V6Au in R-3, #148, (10-10) surface plane, slab thickness = 12.9 Å | r2SCAN+D3(BJ)-ATM+SOC (remark: doubtful: it includes the strain energy of another functional's geometry) | surface formation energy: 2.80 J/m^2
Ca2GaN in Cmcm, #63, (130) surface plane | DFT-r2SCAN | surface formation energy: 0.74 J/m^2
FeCo3Ni8 in P-31m, #162, (10-10) surface plane, slab thickness = 11.0 Å | GAM (remark: doubtful: it includes the strain energy of another functional's geometry) | surface formation energy: 2.54 J/m^2
Li2Ca2NdYF12 in P1, #1, (10-1) surface plane | DFT-r2SCAN | surface formation energy: 0.73 J/m^2
CdIn2Se4 in I-42m, #121, (102) surface plane | DFT-r2SCAN | surface formation energy: 0.46 J/m^2
Sc3TaH8 in I4/mmm, #139, (111) surface plane | DFT-r2SCAN | surface formation energy: 1.43 J/m^2
BaCaBi3 in Pnna, #52, (001) surface plane | r2SCAN+rVV10 | surface formation energy: 0.59 J/m^2
Fe3Co2Be in P4/mmm, #123, (001) surface plane | DFT-r2SCAN | surface formation energy: 2.27 J/m^2
BiSnSbO6 in P312, #149, (11-22) surface plane | DFT-r2SCAN | surface formation energy: 0.95 J/m^2
NbMoMnB2 in P4/mbm, #127, (212) surface plane | DFT-r2SCAN | surface formation energy: 3.06 J/m^2
TaW2B2 in P4/mbm, #127, (301) surface plane | DFT-r2SCAN | surface formation energy: 3.01 J/m^2
ordered In0.5Al0.5N in Pmc21, #26, (120) surface plane | DFT-r2SCAN | surface formation energy: 1.81 J/m^2